First-principles data

## Cr1 Ge1 Nb1 [P-62m]
PBEsol results
conventional cell volume (9 atoms): 128.8 Å³

## Ga1 In1 Sb2 [R3m]
r2SCAN results
cell volume (hexagonal axes, 24 atoms): 768.8 Å³

## BaTiN2 [P4/nmm]
r2SCAN results
unit-cell volume (Z = 2): 127.8 Å³

## O2 Rb1 [Immm]
HSE06+D3 results
unit-cell volume (Z = 2): 116.2 Å³

## B1 C1 Sc2 Ta1 [C2]
HSEsol results
unit cell volume (20 atoms): 301.3 Å³

## C1 Zr1 [P-6m2]
r²SCAN+rVV10 results
unit-cell volume (Z = 1): 27.02 Å³

## B2 ScPt [Pm-3m]
r2SCAN results
cell volume V: 35.47 Å³
number of atoms in the cell: 2

## B3 N2 P1 [I-4m2]
LDA results
cell volume V: 90.01 Å³
number of formula units Z: 2

## Ga2 Li1 Ru1 [Fm-3m]
PBEsol results
cell volume V (Z = 4): 213.7 Å³

## PbNi(SeO4)2 [R-3]
r²SCAN+U results
cell volume (hexagonal axes, Z = 3): 460.8 Å³

## Cu2FeGeSe4 [I-42m]
r2SCAN results
unit cell volume: 346.4 Å³
number of formula units Z: 2

## Al1 Ni1 [P213]
PET-OMat-S (machine-learned potential) results
volume of the unit cell (8 atoms): 98.28 Å³

## otavite (CdCO3)
PBEsol results
unit cell volume (hexagonal axes, Z = 6): 344.7 Å³
volume per atom: 11.49 Å³

## S1 Te1 Ti1 [P-3m1]
r²SCAN+rVV10 results
cell volume V (Z = 2): 137.3 Å³

## Ca3Ag2Zn2P4 [P-3m1]
PBEsol results
unit cell volume: 216.3 Å³
number of formula units Z: 1

## Hf2 Ni1 Pt1 Si4 [Pm]
PET-OMat-S (machine-learned potential) results
unit-cell volume (Z = 1): 120.2 Å³

## Al1 Ga3 In1 Sb5 [Cm]
r2SCAN results
unit cell volume: 604.0 Å³
number of formula units Z: 2

## Al3 Ga2 N6 Sc1 [Cm]
PET-MAD-S 1.6 (machine-learned potential) results
unit cell volume: 272.6 Å³
number of formula units Z: 2

## V4MnRu [P4/mmm]
PBEsol results
unit cell volume: 74.68 Å³
number of formula units Z: 1

## monoclinic Cu2SnS3
r2SCAN results
cell volume (24 atoms): 479.2 Å³

## Ga1 O4 Ta1 [C2/m]
r2SCAN results
unit cell volume (24 atoms): 298.3 Å³
volume per atom: 12.43 Å³

## NaCl-type HfC
PBE results
unit cell volume (8 atoms): 100.7 Å³

## Cs8 O35 Si6 Te1 Ti6 Zr4 [P1]
r2SCAN results
unit cell volume: 1044 Å³
number of atoms in the cell: 60

## Ag1 Mg2 Ni1 [P4/mmm]
r2SCAN results
volume of the conventional unit cell: 63.45 Å³
number of formula units Z: 1
volume per atom: 15.86 Å³

## Ag1 Cs1 O1 [I4/mmm]
HSE06 results
cell volume V: 666.5 Å³
number of atoms in the cell: 24
volume per atom: 27.77 Å³

## Hf4 N5 Ti1 [I4/m]
PBEsol results
unit cell volume: 221.1 Å³
number of formula units Z: 2

## Bi2 Hf1 Ru2 Zr1 [P-4m2]
r²SCAN+SOC results
conventional cell volume: 131.6 Å³
number of formula units Z: 1
volume per atom: 21.94 Å³

## Al1 La2 Lu1 O6 [R3]
PBE+rVV10L results
unit cell volume (hexagonal axes): 420.4 Å³
number of formula units Z: 3

## Cu4Ni2InSn [Imma]
PBEsol results
cell volume (Z = 4): 424.1 Å³

## GeSbS3 [R-3]
r²SCAN+rVV10 results
volume of the conventional unit cell (hexagonal axes): 767.7 Å³
number of atoms in the cell: 30

## Al1 Cu2 Sr1 [P63/mmc]
r2SCAN results
cell volume: 169.3 Å³
number of formula units Z: 2

## Ba2SrAs2 [P-3m1]
r2SCAN results
unit-cell volume (Z = 1): 183.0 Å³
volume per atom: 36.60 Å³